## BaSb2Te4 (Cmcm)
r²SCAN+rVV10 results
elastic constant (C11): 71.1 GPa
elastic constant (C12): 32.8 GPa
elastic constant (C13): 26.0 GPa
elastic constant (C22): 52.0 GPa
elastic constant (C23): 37.2 GPa
elastic constant (C33): 57.0 GPa

## Mg₂In₃Sn₄ (C2/m)
r2SCAN results
elastic constant (C46): -16.9 GPa

## InAl₂NP₂ (P3m1)
EV93 results
hole mass (harmonic mean over directions): 0.340 m_e
median energy of the optical transitions: 5.092 eV

## CaNiP₂O₇ (P2₁/c)
r²SCAN+U results
computed band gap: 4.3 eV

## Rb₄H₄Te₂O₁₀·10H₂O (P-1), positive charge carriers (holes)
HSE06 + spin-orbit coupling results
remark: The holes are so heavy that they may hop rather than move in bands, which the calculation assumes
Seebeck coefficient at 600 K (doping 1e+18 per cm³): 793 μV/K
Seebeck coefficient at 600 K (doping 1e+19 per cm³): 595 μV/K
Seebeck coefficient at 600 K (doping 1e+20 per cm³): 396 μV/K
Seebeck coefficient at 600 K (doping 1e+21 per cm³): 195 μV/K

## FeTa4O11 (C2221), element: Fe
a learned potential, harmonic, on a structure that the potential relaxed and DFT didn't results
lowest optical phonon at Γ (negative if imaginary) by a learned potential: 55 cm⁻¹
highest phonon at Γ without the LO shift by a learned potential: 945 cm⁻¹
lowest phonon among the waves that double the cell (negative if imaginary) by a learned potential: 35 cm⁻¹
most imaginary phonon (negative, or 0 if there is none) by a learned potential: 0 cm⁻¹
top of the phonon spectrum by a learned potential: 965 cm⁻¹
mean phonon frequency by a learned potential: 377 cm⁻¹

## K₆FeS₄ (P6₃mc)
r²SCAN+rVV10 results
field gradient Vzz (Fe): 16.8 ×10²¹ V/m²
field gradient's asymmetry (Fe): 0.03

## LuRuH4 (Ama2)
r2SCAN results
states at the Fermi level per eV per atom of its element (Lu 5d): 0.22
states at the Fermi level per eV per atom of its element (Lu 4f): 0.001
states at the Fermi level per eV per atom of its element (Ru 4d): 0.27
states at the Fermi level per eV per atom of its element (H 1s): 0.017

## Zr₂Zn₁₅Al₂ (R-3m)
r2SCAN results
computed band gap: 0.0 eV

## Fe₂Ni₆Au (C2/m)
r2SCAN results
formation energy: 0.0 eV per atom

## BaSc₂(P₂O₇)₂ (P-1), T/K = 300
r2SCAN results
lattice thermal conductivity within one 100 nm grain (a): 2.2 W/(m K)
lattice thermal conductivity within one 100 nm grain (b): 1.9 W/(m K)
lattice thermal conductivity within one 100 nm grain (c): 1.8 W/(m K)

## cubic Al(110) on monoclinic LuTaO₄(010)
r²SCAN+rVV10 results
shortest distance across: 1.87 Å
interface dipole: 0.581 eV

## NbMo (Pm-3m)
LDA results
elastic constant C44: 67.90 GPa
Poisson's ratio (Hill average): 0.335
longitudinal speed of sound in a polycrystal: 6.088 km/s
transverse speed of sound in a polycrystal: 3.032 km/s
elastic Debye temperature: 401.7 K
expt.: Nb0.5Mo0.5 (alloy, bcc, Im-3m): Debye temperature = 380 K (calorimetric)

## InAl7P2As6 (R3m), neutral Al vacancy (site 7 of 7), 48-atom cell, from the pure elements
mBEEF results
remark: doubtful: it includes the strain energy of another functional's geometry
formation energy: 5.0 eV

## Mg4Pd2In5 (P2/m)
r2SCAN results
remark: metallic, and in good metals electrons carry most of the heat
bulk over shear modulus: 2.37
longitudinal sound speed: 3.77 km/s
transverse sound speed: 1.96 km/s
mean sound speed: 2.19 km/s
Debye temperature: 237 K
minimum lattice thermal conductivity: 0.56 W/(m K)

## rock-salt PbSe
HSE06 results
computed least direct gap: 0.79 eV
computed band gap with spin-orbit coupling: 0.22 eV
expt.: smallest direct gap = 0.29 eV (rocksalt, 300 K), band gap = 0.26 eV (halite, 298 K)

## Rb2AgPS4 (P-1), electrons
HSE06 + spin-orbit coupling results
highest power factor over relaxation time (300 K): 9.5 ×10¹⁰ W/(m K² s)
highest power factor over relaxation time (600 K): 20 ×10¹⁰ W/(m K² s)
highest power factor over relaxation time (900 K): 29 ×10¹⁰ W/(m K² s)

## HgTlInSnBr4 (Cm)
PET-MAD-S 1.6 (machine-learned potential) results
lowest optical phonon at the zone centre (negative if imaginary): 12.74 cm⁻¹

## chalcopyrite Ga2AsP (I-42d), P on As's site, in the growth that favours it most
r²SCAN with HSE06 band edges results
formation energy with Fermi level at valence band top (charge 0): -0.02 eV

## Au2SbAsTe2 (P21/c), temperature: 600, bands: hse06
Boltzmann transport with scattering in proportion to the density of states (r²SCAN's bands fitted to HSE06's, with spin-orbit coupling) results
Seebeck coefficient without doping at 600 K, with scattering in proportion to the density of states: -281 μV/K

## Rb₂Np(PO₄)₂ (P-3)
r2SCAN results
electron density of states mass: 27 m_e
effective density of conduction states at 300 K: 3.4e+21 per cm³
distance to the next conduction band of its spin: 0.05 eV
hole mass: 33 m_e
hole density of states mass: 21 m_e
effective density of valence states at 300 K: 2.4e+21 per cm³

## MgHg₂Zn₃Te₆ (Pmm2), external pressure of 4 GPa
GLLB-SC results
hole mass (harmonic mean over directions): 0.231 m_e

## Lu7HfW8O32 (C2)
HSE06 results
density: 10.03 g/cm³
energy above competing phases: 118 meV/atom

## V2Ru5Si (Pbam)
r2SCAN results
states at the Fermi level: 0.52 per eV per atom